Q: What does r²SCAN+rVV10 give for NiFeGe in P-62m?
A: The cell volume (Z = 3) is 111.8 Å³.

Q: What does r2SCAN give for MoInO3 in P21/c?
A: The unit-cell volume is 281.2 Å³, the number of formula units Z is 4 and the volume per atom is 14.06 Å³.

Q: What does RPBE give for CrC6O6 in Pnma (remark: it relaxed far from the starting structure)?
A: The conventional cell volume is 1151 Å³ and the number of formula units Z is 4.

Task: estimate the r2SCAN result for SnCaS2 in R-3m.
Answer: cell volume V (hexagonal axes, 12 atoms) 291.7 Å³

Q: What does PBE give for VIr3 in Pm-3m?
A: The unit-cell volume (Z = 1) is 56.36 Å³ and the volume per atom is 14.09 Å³.

Q: What does HISS give for Hf2GaN in R-3m?
A: The volume of the unit cell (hexagonal axes) is 183.7 Å³ and the number of formula units Z is 3.

Task: estimate the r2SCAN result for Zr3Si4Se in I-4m2.
Answer: cell volume 565.8 Å³ and number of formula units Z 4

Q: What does r²SCAN+rVV10 give for Ba2InSbTe5 in Pnma?
A: The volume of the conventional unit cell is 1302 Å³ and the number of formula units Z is 4.

Task: estimate the r2SCAN result for RhTaBaO6 in P312.
Answer: unit cell volume 138.7 Å³ and number of formula units Z 1

Q: What does r²SCAN+U give for V7Li3O10 in P1?
A: The unit cell volume is 184.0 Å³ and the number of atoms in the cell is 20.

Q: What does PBEsol give for corundum-type In2S3?
A: The unit cell volume (hexagonal axes) is 656.3 Å³ and the number of atoms in the cell is 30.

Q: What does LDA give for AlAgCo2 in P4/mmm?
A: The volume of the conventional unit cell (4 atoms) is 48.52 Å³ and the volume per atom is 12.13 Å³.

Task: estimate the PET-OMat-S (machine-learned potential) result for Cr5W in P-1.
Answer: unit cell volume 74.53 Å³, number of atoms in the cell 6 and volume per atom 12.42 Å³

Task: estimate the PET-MAD-S 1.6 (machine-learned potential) result for Ti2ScN in Cmmm.
Answer: cell volume 120.0 Å³ and number of formula units Z 2

Q: What does r²SCAN+rVV10 give for NaKCs in P4/nmm?
A: The unit cell volume (6 atoms) is 450.2 Å³ and the volume per atom is 75.04 Å³.

Q: What does PET-OMAD-S (machine-learned potential) give for GaY in Cmcm?
A: The volume of the conventional unit cell (8 atoms) is 185.0 Å³.

Q: What does r²SCAN+rVV10 give for CdCaSe2 in P4/nmm?
A: The conventional cell volume (Z = 2) is 193.6 Å³.

Task: estimate the PBEsol result for AuPb4 in Ccce.
Answer: volume of the unit cell 564.7 Å³ and number of formula units Z 4

Task: estimate the PBE result for NiIr2Mo2Si4 in P3m1.
Answer: volume of the conventional unit cell 141.2 Å³, number of formula units Z 1 and volume per atom 15.68 Å³

Task: estimate the r²SCAN+U+rVV10 result for CrCuO4 in P-1.
Answer: conventional cell volume 139.1 Å³, number of formula units Z 2 and volume per atom 11.59 Å³

Q: What does r2SCAN give for BiBO3 in Pnma?
A: The unit cell volume (Z = 4) is 240.8 Å³.

Task: estimate the PBEsol result for RuNb3 in Immm.
Answer: cell volume V (Z = 2) 131.1 Å³ and volume per atom 16.39 Å³

Q: What does r2SCAN give for Cu2La in P6/mmm?
A: The unit cell volume (3 atoms) is 61.86 Å³.

Task: estimate the r2SCAN result for Tl4SnSe8 in R3m.
Answer: unit cell volume (hexagonal axes, Z = 3) 1146 Å³

Q: What does MS1 give for tetragonal zircon VBiO4 in I41/amd?
A: The volume of the unit cell (24 atoms) is 349.5 Å³.

Task: estimate the optB88-vdW result for SnSeS4 in P2/m.
Answer: conventional cell volume (Z = 1) 135.7 Å³ and volume per atom 22.61 Å³

Q: What does r²SCAN+rVV10 give for La2SrGeN in P4/mmm?
A: The unit cell volume is 127.3 Å³, the number of formula units Z is 1 and the volume per atom is 25.46 Å³.

Task: estimate the PBEsol result for Al4GaFe7 in P-3m1.
Answer: conventional cell volume (Z = 1) 142.8 Å³ and volume per atom 11.90 Å³

Task: estimate the PBEsol result for Ga2Ru in Fddd.
Answer: unit cell volume (24 atoms) 332.6 Å³

Task: estimate the HSE06 result for 9R-BaRuO3 in R-3m.
Answer: conventional cell volume (hexagonal axes) 609.3 Å³ and number of formula units Z 9

Q: What does GFN1-xTB (tight binding) give for Pt8Ti in I4/mmm?
A: The cell volume is 303.1 Å³ and the number of atoms in the cell is 18.

Task: estimate the r2SCAN result for Al2Mg4La in Cmmm.
Answer: conventional cell volume 331.0 Å³ and number of atoms in the cell 14